First-principles data

rhombohedral Ra3SrZn2W2O12 (R3m) by r2SCAN meta-GGA => unit-cell volume (hexagonal axes) 819.6 Å³, number of atoms in the cell 60
FeB-type TiSi (Pnma) by SevenNet-0 (machine-learned potential) => volume of the unit cell (8 atoms) 119.6 Å³
monoclinic Bi2CdS4 (C2/m) by r2SCAN0 => cell volume 710.1 Å³, number of atoms in the cell 28, volume per atom 25.36 Å³
La23Ti (P63/mcm) by r2SCAN meta-GGA => unit cell volume (48 atoms) 1768 Å³